Simulation summary

PET-OMat-S (machine-learned potential) gives ordered Zn0.2Cd0.8S0.4Te0.6 (No. 160) a formation enthalpy of -0.51 eV per atom.
r2SCAN gives La2CuGa4Al3 (No. 115) a formation enthalpy of -0.53 eV per atom.
r2SCAN predicts that Ni4CuGa (No. 12) has a formation enthalpy of -0.09 eV per atom.
r2SCAN gives Ag2AlBO4 (I-4) a formation enthalpy of -1.86 eV per atom.
PBEsol gives Pb5ZnSeTe5 (No. 156) a formation enthalpy of -0.33 eV per atom.
r2SCAN predicts that Zr8C3N4 (C2/m) has a formation enthalpy of -1.49 eV per atom.
PBEsol gives CuInAl3GaS8 (No. 160) a formation enthalpy of -0.89 eV per atom.
r2SCAN predicts that Tb5YN4 (Cm) has a formation enthalpy of -1.51 eV per atom.
r2SCAN gives Zr7IrO16 (No. 1) a formation enthalpy of -3.31 eV per atom.
r2SCAN gives Sr4Ca2P3At3 (No. 12) a formation enthalpy of -1.67 eV per atom.
r2SCAN+rVV10 predicts that Ba2LaSnS5 (No. 36) has a formation enthalpy of -1.93 eV per atom.
r2SCAN+rVV10 predicts that a random alloy of Ge0.95Cd0.05Se (No. 62) has a formation enthalpy of -0.22 eV per atom.